{"formula": "rhombohedral Rb2K2BeP2", "sg": "R-3m", "xc": "r2SCAN+rVV10 shifted to the HSE06 gap", "refractive index for 589 nm light polarised normal to the c axis": 2.24, "nc(589 nm)": 2.71}